{"compound": "Ti2Ru2CoCuAl2", "space_group": "#115", "method": "DFT (r2SCAN)", "unit cell volume [Å³]": 106.5, "number of formula units Z": 1, "volume per atom [Å³]": 13.31}
{"compound": "CaScTaAu2", "space_group": "#119", "method": "rSCAN", "unit cell volume [Å³]": 229.8, "number of atoms in the cell": 10}
{"compound": "CsAg2ZrF8", "space_group": "P-1", "method": "DFT (r2SCAN)", "unit cell volume (12 atoms) [Å³]": 203.3}
{"compound": "Pb6Se5Te", "space_group": "#187", "method": "DFT (r2SCAN)", "unit cell volume (Z = 1) [Å³]": 445.8}
{"compound": "SrAuAs", "space_group": "#194", "method": "DFT (r2SCAN)", "unit cell volume (6 atoms) [Å³]": 148.6}
{"compound": "BaSrMg4", "space_group": "#186", "method": "DFT (PBE)", "unit cell volume [Å³]": 391.6, "number of atoms in the cell": 12}
{"compound": "tetragonal Ruddlesden-Popper Sr3Hf2O7", "space_group": "I4/mmm", "method": "DFT (r2SCAN)", "unit cell volume (24 atoms) [Å³]": 352.7}
{"compound": "RbNdSi(CN2)4", "space_group": "I-4", "method": "DFT (r2SCAN)", "unit cell volume (Z = 2) [Å³]": 485.4}
{"compound": "Ag4AlGa3Se8", "space_group": "#1", "method": "DFT (r2SCAN)", "unit cell volume (16 atoms) [Å³]": 398.2, "volume per atom [Å³]": 24.89}
{"compound": "BaAg2Al2", "space_group": "#139", "method": "DFT (r2SCAN)", "unit cell volume (10 atoms) [Å³]": 239.1, "volume per atom [Å³]": 23.91}
{"compound": "Co7Al", "space_group": "#225", "method": "DFT (r2SCAN)", "unit cell volume [Å³]": 355.8, "number of atoms in the cell": 32}
{"compound": "Ba4Mn3NbO12", "space_group": "#166", "method": "DFT (r2SCAN)", "unit cell volume (hexagonal axes, Z = 3) [Å³]": 781.8}